{"formula": "ZnSe", "sg": "P63mc", "xc": "r2SCAN", "electron Frohlich coupling": 0.378, "electron polaron binding [meV]": 12, "electron polaron mass [m_e]": 0.13, "hole Frohlich coupling": 0.872, "hole polaron binding [meV]": 27, "hole polaron mass [m_e]": 0.99}
{"formula": "Na2Se2", "sg": "P63/mmc", "xc": "r2SCAN+rVV10 and r2SCAN", "electron Frohlich coupling": 1.02, "electron polaron binding [meV]": 24, "electron polaron mass [m_e]": 0.39, "hole Frohlich coupling": 2.33, "hole polaron binding [meV]": 57, "mean longitudinal polar phonon [meV]": 23}
{"formula": "NaMg₂V₃O₁₀", "sg": "P1̄", "xc": "r2SCAN", "electron Frohlich coupling": 14.8, "hole Frohlich coupling": 8.36, "mean longitudinal polar phonon [meV]": 68}
{"formula": "C2A (Ca₂Al₂O₅)", "sg": "Fmmm", "xc": "r2SCAN", "electron Frohlich coupling": 2.09, "electron polaron binding [meV]": 163, "electron polaron mass [m_e]": 0.72, "hole Frohlich coupling": 4.08, "hole polaron binding [meV]": 333, "mean longitudinal polar phonon [meV]": 76}
{"formula": "Hf₂Pt₂GaSb", "sg": "I4̄2d", "xc": "r2SCAN", "electron Frohlich coupling": 0.295, "electron polaron binding [meV]": 6.7, "electron polaron mass [m_e]": 0.85, "hole Frohlich coupling": 0.313, "hole polaron binding [meV]": 7.1}
{"formula": "rock-salt sodium bromide", "sg": "Fm3̄m", "xc": "r2SCAN+rVV10 and r2SCAN", "electron Frohlich coupling": 2.42, "electron polaron binding [meV]": 67, "electron polaron mass [m_e]": 0.52, "hole Frohlich coupling": 6.09, "mean longitudinal polar phonon [meV]": 27}
{"formula": "vacancy-ordered double perovskite Cs2TeCl6", "sg": "Fm-3m", "xc": "r2SCAN+rVV10 and r2SCAN", "electron Frohlich coupling": 2.98, "electron polaron binding [meV]": 70, "electron polaron mass [m_e]": 1.1, "mean longitudinal polar phonon [meV]": 22}
{"formula": "SrGeTeO₆", "sg": "P312", "xc": "r2SCAN", "electron Frohlich coupling": 2.18, "electron polaron binding [meV]": 134, "electron polaron mass [m_e]": 0.73, "mean longitudinal polar phonon [meV]": 60}
{"formula": "BaZn2F6", "sg": "P-31m", "xc": "r2SCAN", "electron Frohlich coupling": 4.97, "electron polaron binding [meV]": 196, "electron polaron mass [m_e]": 2.0, "hole Frohlich coupling": 20.8, "mean longitudinal polar phonon [meV]": 37}
{"formula": "HgB4O7", "sg": "Pmn21", "xc": "r2SCAN", "electron Frohlich coupling": 2.60, "electron polaron binding [meV]": 152, "electron polaron mass [m_e]": 1.2, "hole Frohlich coupling": 6.56, "mean longitudinal polar phonon [meV]": 57}
{"formula": "InAl₂N₃", "sg": "Cc", "xc": "r2SCAN", "electron Frohlich coupling": 0.553, "electron polaron binding [meV]": 51, "electron polaron mass [m_e]": 0.28, "hole Frohlich coupling": 1.72, "hole polaron binding [meV]": 161, "hole polaron mass [m_e]": 2.7}
{"formula": "CuHg₂BS₄", "sg": "I4̄", "xc": "r2SCAN", "electron Frohlich coupling": 0.442, "electron polaron binding [meV]": 8.7, "electron polaron mass [m_e]": 0.11, "hole Frohlich coupling": 0.999, "hole polaron binding [meV]": 20, "hole polaron mass [m_e]": 0.89}
{"formula": "Sr₂LaNbN₄", "sg": "Pmn2₁", "xc": "r2SCAN", "electron Frohlich coupling": 1.70, "electron polaron binding [meV]": 99, "electron polaron mass [m_e]": 1.3, "mean longitudinal polar phonon [meV]": 57}
{"formula": "Li₂CeP₂", "sg": "P3̄m1", "xc": "r2SCAN", "electron Frohlich coupling": 3.14, "mean longitudinal polar phonon [meV]": 39}
{"formula": "Ca2Si", "sg": "Fm-3m", "xc": "r2SCAN", "electron Frohlich coupling": 0.533, "electron polaron binding [meV]": 19, "electron polaron mass [m_e]": 0.49, "mean longitudinal polar phonon [meV]": 36}
{"formula": "B₂SeS₂", "sg": "I4₁md", "xc": "r2SCAN", "electron Frohlich coupling": 0.211, "electron polaron binding [meV]": 16, "electron polaron mass [m_e]": 0.51, "hole Frohlich coupling": 0.262, "hole polaron binding [meV]": 19, "hole polaron mass [m_e]": 0.90}
{"formula": "BaSrZnS₃", "sg": "Pnma", "xc": "r2SCAN+rVV10 and r2SCAN", "electron Frohlich coupling": 1.66, "electron polaron binding [meV]": 58, "electron polaron mass [m_e]": 0.68, "hole Frohlich coupling": 2.63, "hole polaron binding [meV]": 93}
{"formula": "K₂SnAs₂S₆", "sg": "P3̄", "xc": "r2SCAN+rVV10 and r2SCAN", "electron Frohlich coupling": 1.31, "electron polaron binding [meV]": 39, "electron polaron mass [m_e]": 0.64, "hole Frohlich coupling": 2.64, "hole polaron binding [meV]": 80, "hole polaron mass [m_e]": 3.4}
{"formula": "HfFeIrAl", "sg": "F4̄3m", "xc": "r2SCAN", "electron Frohlich coupling": 0.168, "electron polaron binding [meV]": 5.6, "hole Frohlich coupling": 0.124, "hole polaron binding [meV]": 4.1, "hole polaron mass [m_e]": 0.33}
{"formula": "Cu₃NbSe₃S", "sg": "R3m", "xc": "r2SCAN", "electron Frohlich coupling": 0.124, "electron polaron binding [meV]": 4.6, "electron polaron mass [m_e]": 1.1, "hole Frohlich coupling": 0.098, "hole polaron binding [meV]": 3.7, "hole polaron mass [m_e]": 0.72}
{"formula": "BaSb2B2O7", "sg": "R32", "xc": "r2SCAN", "electron Frohlich coupling": 3.77, "electron polaron binding [meV]": 155, "hole Frohlich coupling": 4.01, "hole polaron binding [meV]": 174, "hole polaron mass [m_e]": 3.0, "mean longitudinal polar phonon [meV]": 41}
{"formula": "La2GeS5", "sg": "P21/c", "xc": "r2SCAN", "electron Frohlich coupling": 2.52, "electron polaron binding [meV]": 81, "electron polaron mass [m_e]": 2.8, "hole Frohlich coupling": 2.02, "hole polaron binding [meV]": 64, "hole polaron mass [m_e]": 1.5}
{"formula": "LiAlAs₂O₇", "sg": "C2", "xc": "r2SCAN", "electron Frohlich coupling": 2.26, "electron polaron binding [meV]": 160, "electron polaron mass [m_e]": 0.74, "hole Frohlich coupling": 6.46, "mean longitudinal polar phonon [meV]": 68}
{"formula": "BiIrS", "sg": "P213", "xc": "r2SCAN", "electron Frohlich coupling": 0.239, "electron polaron binding [meV]": 4.9, "hole Frohlich coupling": 0.220, "hole polaron binding [meV]": 4.5, "hole polaron mass [m_e]": 0.44, "mean longitudinal polar phonon [meV]": 20}